With MS-PBEl, we obtain for Nb2Pt (space group I4/mcm) ((001) in-plane biaxial strain of -0.8%) a volume of 17.3 Å³ per atom.
Calculations on Cs3KCd2Br8 (space group P-3m1) with r2SCAN+rVV10 yield a volume of 40.2 Å³ per atom.
Calculations on AuSn5 (space group Cmmm) with DFT (r2SCAN) yield a volume of 25.7 Å³ per atom.
With DFT (r2SCAN), we obtain for Y2IrGe (space group P21/m) a volume of 22.4 Å³ per atom.
Calculations on ordered Sc0.25Al0.75N (space group P-43m) with DFT (LDA) yield a volume of 11.1 Å³ per atom.
With DFT (r2SCAN), we obtain for Sc3CoAs2 (space group Pnma) a volume of 18.1 Å³ per atom.
Calculations on BaPuCl6 (space group R-3) with r2SCAN+rVV10 yield a volume of 31.7 Å³ per atom.
Calculations on Y8P3Se4S (space group R-3m) with DFT (r2SCAN) yield a volume of 23.2 Å³ per atom.
With r2SCAN+D3(BJ)+SOC, we obtain for Mg2RuGa3 (space group R-3m) a volume of 16.1 Å³ per atom.
With r2SCAN+D3(BJ), we obtain for Nb2MoWSe8 (space group Pm) (+2% biaxial strain in the (001) plane) a volume of 21.8 Å³ per atom.
Calculations on ordered TiP0.5Sb0.5 (space group P6_3/mmc) with MS2 yield a volume of 17.7 Å³ per atom.
With DFT (r2SCAN), we obtain for VPd2Pt4 (space group C2/m) a volume of 14.8 Å³ per atom.
Calculations on ordered ZnTe0.5Se0.5 (space group Cm) with DFT (r2SCAN) yield a volume of 30.0 Å³ per atom.
With PET-MAD-S 1.6 (machine-learned potential), we obtain for HgBeZnTe3 (space group P3m1) a volume of 28.8 Å³ per atom.
Calculations on BaVF6 (space group P-1) with r2SCAN+U yield a volume of 13.9 Å³ per atom.
With DFT (PBEsol), we obtain for sodium hexafluorostannate (Na2SnF6) (space group P-31m) a volume of 13.8 Å³ per atom.